[DFT (r2SCAN)] rhombohedral cesium gadolinium sulfate (CsGd(SO4)2) (space group R32): electron DOS effective mass = 28 m_0, effective density of states in the conduction band at room temperature = 3.8e+21 cm^-3, E(next same-spin CB) − E(lowest CB) = 0.00 eV, separation between Ec↑ and Ec↓ = 1.65 eV, effective hole mass = 15 m_0, density-of-states mass md* for holes = 17 m_0
[DFT (r2SCAN)] orthorhombic Hf2SnF11 (space group Ibam): effective hole mass parallel to a = 8.1 m_0, hole effective mass along b = 12 m_0, hole mass parallel to the c-axis = 13 m_0
[DFT (r2SCAN)] tetragonal ZnPtO2 (space group P42/mmc): r²SCAN fraction of the positive part of CTE(300 K) compensated by modes with γi < 0 = 37 %
[r2SCAN+rVV10] hexagonal MoTe2(0001)/CoCr2O4(111) interface: interfacial work of separation = 0.36 J/m2, shortest interatomic distance across the interface = 2.71 Å, interface dipole = -0.52 eV
[r2SCAN+rVV10] amorphous Si48Ba29Nb23 oxide (remark: a learned potential made the glass): phonon heat capacity Cv(500 K) in the harmonic approximation = 0.571 J g⁻¹ K⁻¹, phonon heat capacity Cv(600 K) in the harmonic approximation = 0.598 J g⁻¹ K⁻¹
[DFT (PBEsol)] NiAs-type barium oxide (space group P63/mmc), started as P63/mmc: mean atomic volume = 19.9 Å³/atom
[DFT (r2SCAN)] cubic Ba2SnMnO6 (space group Fm-3m) (remark: not the ground state): lowest zone-center optical phonon frequency (negative if imaginary) = 135.1 cm-1
[DFT (r2SCAN)] hexagonal Sm3WO6(BO3) (space group P63): single-crystal elastic constant C11 = 230 GPa, single-crystal elastic constant C12 = 98.8 GPa, single-crystal elastic constant C13 = 91.4 GPa, single-crystal elastic constant C33 = 229 GPa, single-crystal elastic constant C44 = 58.5 GPa
[hybrid DFT (HSE06)] hexagonal barium telluride (BaTe) (space group P63/mmc), Na incorporated on the Ba sublattice (Na_Ba) (remark: further charges may be stable): (1+/1-) CTL above the VBM = 0.15 eV, (1+/1-) CTL below the CBM = 1.86 eV
[DFT (PBEsol)] cubic MgTaIr2 (space group Fm-3m): lowest zone-center optical phonon frequency (negative if imaginary) = 105.3 cm-1
[DFT (r2SCAN)] orthorhombic Mn2Al5(010) slab (space group Cmcm), slab: large: *NH adsorption energy ΔE from r2SCAN = -0.35 eV, *NH2 adsorption energy ΔE from r2SCAN = -0.97 eV, adsorption energy of NH relative to that of NH2 at the r²SCAN level = 0.63 eV
[CAM-B3LYP] argyrodite-type Ag7AsS6, on the r2SCAN structure: computed band gap = 4.17 eV
[r2SCAN + SOC] K3NaIn2Br6 (space group C2/m): hole-band spin splitting = 0.00 meV, α (VB spin splitting) = 0.00 eV Å, spin-orbit-induced spin splitting in the conduction band = 0.00 meV, spin-splitting parameter α of the conduction band = 0.00 eV Å
[DFT (r2SCAN)] trigonal CsPt5Ga8 (space group P-3m1): shear modulus = 19 GPa, Young's modulus = 52 GPa
[DFT (PBEsol)] tetragonal Mn2Co4ZnIn (space group P4/mmm): excess enthalpy over a mechanical mixture of Fm-3m MnCo2Zn and Fm-3m MnCo2In = 13.13 meV per atom
[r2SCAN+U] tetragonal CsRbFeF6 (space group I-4m2): magnitude of the Rb quadrupole coupling constant = 0.775 MHz, Rb NQR frequency ν_NQR (highest line) = 0.388 MHz, electric field gradient Vzz at Fe = 8.77 ×10²¹ V/m², EFG asymmetry (Fe) = 0.00
[DFT (PBEsol)] triclinic Cd4Zn2S3Te3 (space group P1), Bi incorporated on the Cd sublattice (Bi_Cd) (site 3 of 4), 1 in 8: energy of substitution = 1.82 eV
[DFT (r2SCAN)] tetragonal Ba2Sc5Pt4Sb5S2 (space group I-4m2): shear modulus = 39 GPa, Young's modulus = 101 GPa
[r2SCAN with HSE06 band edges] CaCu2O4 (space group I41/a), Fe on Cu's site: (1+/0) CTL above the VBM = 1.62 eV
[DFT (r2SCAN)] Pd4AuIn (space group C2/m) (remark: metallic, and in good metals electrons carry most of the heat): Pugh's ductility index (B/G) = 3.70, longitudinal wave speed cL = 4.19 km/s, transverse wave speed cT = 1.87 km/s, mean sound velocity vm = 2.10 km/s, Debye temperature = 249 K, minimum lattice thermal conductivity = 0.69 W/mK
[r2SCAN+rVV10] TlPb2InBr6 (space group R3): VB1–VB2 splitting = 0.43 eV
[r2SCAN+U] rhombohedral manganese orthotellurate (Mn3TeO6) (space group R-3): lattice vibrational free energy at 50 K = 63 meV per atom, lattice vibrational free energy at 100 K = 62 meV per atom, lattice vibrational free energy at 200 K = 52 meV per atom, lattice vibrational free energy at 298 K = 35 meV per atom, lattice vibrational free energy at 600 K = -54 meV per atom, lattice vibrational free energy at 1000 K = -227 meV per atom
[r2SCAN + SOC] FeIr4Ga3 (space group P4/mmm): spin magnetization = 0.49 T
[DFT (r2SCAN)] tetragonal Pd9Sn2Te (space group P4/mmm): free-carrier plasma frequency = 3.21 eV, Fermi-surface rms average of vF = 4.13 ×10⁵ m/s, figure of merit ρ0λ = 21.4 ×10⁻¹⁶ Ω m², minimum plasma energy ħω_p = 2.27 eV, maximum Drude plasma frequency = 3.59 eV, resistivity × MFP along the best axis = 17.0 ×10⁻¹⁶ Ω m²
[DFT (r2SCAN)] tetragonal Ti3Ni4Bi2Sb2 (space group I-42m): average LO phonon energy = 34 meV
[DFT (r2SCAN)] Sr2IrO4 (space group I4/mmm): dNN(Ir–O) = 1.96 Å, dNN(Sr–O) = 2.42 Å
[hybrid DFT (HSE06)] Sn3O4 (space group P42/mbc), O vacancy, site 8g at 0.33 0.83 0.25 (remark: further charges may be stable): (1-/2-) CTL above the VBM = 2.26 eV, (1-/2-) CTL below the CBM = 0.09 eV
[HSE06 + SOC] tetragonal Ba3Hf2Se7 (space group I4/mmm), hole carriers: thermopower S with 1e+18 carriers/cm³ at room temperature = 499 μV/K, thermopower S with 1e+19 carriers/cm³ at room temperature = 303 μV/K, thermopower S with 1e+20 carriers/cm³ at room temperature = 126 μV/K, thermopower S with 1e+21 carriers/cm³ at room temperature = 91 μV/K
[SCAN] Pt3Si2 (space group P-3m1): DOS within ~0.2 eV of EF = 0.345 states/eV per atom
[DFT (LDA)] rhombohedral ordered Sn0.9Si0.1 (space group R3m): lowest zone-center optical phonon frequency (negative if imaginary) = 29.32 cm-1
[r2SCAN+rVV10] K2TiPo3 (space group C2/c): average Bader volume of K = 23.8 Å³, average Bader volume of Ti = 12.9 Å³, average Bader volume of Po = 55.9 Å³
[r2SCAN shifted to the HSE06 gap] monoclinic SrCaSn (space group P21/m): computed absorption edge offset above Eg = 0.03 eV, direct absorption edge (α = 10 μm⁻¹) = 1.49 eV, direct optical absorption coefficient α at λ = 589 nm = 61 per μm, η_max of an ideal 0.5 μm thick solar cell (direct transitions only) = 22.5 %